First-principles data

## orthorhombic NbV2Sn (space group Ama2), 119Sn Mössbauer resonance
r2SCAN results
Sn isomer shift relative to CaSnO3 or SnO2: 1.43 mm/s
quadrupolar splitting for Sn: -0.26 mm/s
principal component of the electric field gradient at the tin site: 2.92 ×10²¹ V/m²
asymmetry parameter of the electric field gradient at Sn: 0.61

## Pt5GaSn (space group P4/mmm)
r2SCAN results
spectral reflectance R(λ) at 450 nm: 59 %
spectral reflectance R(λ) at 550 nm: 60 %
spectral reflectance R(λ) at 633 nm: 62 %
spectral reflectance R(λ) at 650 nm: 63 %

## monoclinic InGeF3 (space group P21/m)
r²SCAN+rVV10 results
formation energy from the elements: -2.1 eV atom⁻¹

## scheelite-type scandium vanadate (space group I41/a)
r2SCAN results
d_NN(V–O): 1.73 Å
d_NN(Sc–O): 2.19 Å

## antiperovskite Yb3SnO (space group Pm-3m)
r2SCAN results
d_NN(Yb–O): 2.38 Å
d_NN(Yb–Sn): 3.36 Å

## cubic CsAg3TiSe4 (space group P-43m)
r²SCAN+rVV10 results
formation energy from the elements: -0.7 eV atom⁻¹

## orthorhombic TaNb3AsBi3 (space group Pmm2)
r2SCAN results
formation energy from the elements: 0.1 eV atom⁻¹

## monoclinic Sr2CePtO6 (space group C2/m)
r2SCAN results
energy distance from the lowest conduction band to the next: 0.10 eV
effective mass of a hole (m*_h): 2.6 m_e
density of states effective mass of holes: 5.9 m_e
effective density of states in the valence band at room temperature: 3.6e+20 cm^-3
valence-band separation E_v1 − E_v2: 0.01 eV

## triclinic ZnCd3Sb4P4 (space group P1)
HSE06 results
calculated energy gap: 0.7 eV

## Rb4La3BiS8 (space group R-3m)
r²SCAN+rVV10 shifted to the HSE06 gap results
refractive index n (λ → ∞): 2.25
electronic dielectric constant: 5.07
index of refraction n for 589 nm light: 2.38
Δn (long-wavelength limit): 0.140
birefringence value (Δn) at λ = 589 nm: 0.181
constringence: 13

## CaMoO4 (space group C2/m), holes
HSE06+SOC results
remark: The holes are so heavy that they may hop rather than move in bands, which the calculation assumes
(PF/τ)_max (300 K): 3.0 ×10¹⁰ W/(m K² s)
(PF/τ)_max (600 K): 5.6 ×10¹⁰ W/(m K² s)
(PF/τ)_max (900 K): 6.6 ×10¹⁰ W/(m K² s)

## tetragonal Rb2AgAuH6 (space group I4/mmm)
HSE06 results
calculated energy gap: 3.1 eV

## tetragonal CdGaBO4 (space group I-4)
r2SCAN results
formation energy from the elements: -2.1 eV atom⁻¹

## tetragonal SrS2 (100)/hexagonal AlN (10-10)
r²SCAN+rVV10 with HSE06 band edges results
valence-band offset (SrS2 minus AlN): 1.58 eV
conduction-band offset (SrS2 minus AlN): -1.69 eV

## tetragonal thorium nitride bromide (ThNBr) (space group P4/nmm), (001) plane strained biaxially by -1.5%, remaining dimensions unchanged
HSE06 results
remark: doubtful: it relaxed to a cell whose proportions differ from the given one's by over 8%
min. optical phonon freq. at Γ (imag. as negative): 70.25 cm⁻¹

## cubic MgPdTe (space group F-43m)
PET-OMat-S (machine-learned potential) results
volume per atom: 22 Å³ per atom

## cubic Hf3VPd4Sn4 (space group P-43m), double counting: fixed, bands: pbesol, kelvin: 600
PBEsol+DMFT at 600 K with a fixed double counting results
percentage of magnetic-ion-derived states at the poorer edge of the DMFT gap E_g, reported as 0 if E_g is zero or set by a wide band: 0.00 %

## trigonal Cs2KI3 (space group P-3m1)
r²SCAN+rVV10 results
energy above the convex hull: 34 meV per atom
cohesive energy E_c: 2.87 eV atom⁻¹
mass per unit volume: 3.67 g/cc
SOC-corrected formation energy: -1.719 eV atom⁻¹

## orthorhombic MgCdInBi (space group Pmmm), uniaxial strain ∥ [001]: -2.4%
PBEsol results
DOS within ~0.2 eV of E_F: 0.420 states/eV per atom
⟨v_F⟩: 9.229 10⁵ m/s
strain energy: 1.885 meV per atom
σ_uniaxial (tensile > 0): -0.748 GPa

## 2H-WS2 (space group P63/mmc), interstitial H
r2SCAN results
transition level ε(1+/0) measured from the VBM: 0.81 eV
transition level ε(0/1-) measured from the VBM: 0.89 eV

## tetragonal Ba2Mg2As2O (space group I4/mmm)
PBEsol results
remark: doubtful: the gap is so narrow that the bands may be inverted
electron effective mass m*: 0.13 m_e

## tetragonal MoSi2 (101) on a hexagonal TaB2 (10-11) substrate
r²SCAN+rVV10 results
work of separation (WoS): 3.73 J m⁻²
d_min (film–substrate): 2.04 Å
work function difference (MoSi2 minus TaB2): 0.605 eV

## TiPt3S8 (space group C2/m)
rVV10 results
mass per unit volume: 6.274 g/cc
average nearest-neighbor distance: 2.437 Å
unit cell dimension a: 12.49 Å
lattice constant b: 3.576 Å
lattice parameter c: 12.21 Å
lattice angle β of the conventional cell: 120.3 deg

## orthorhombic Mn2FeSi (space group Pmmm)
r2SCAN results
largest sphere-integrated spin magnetic moment: 3.09 μ_B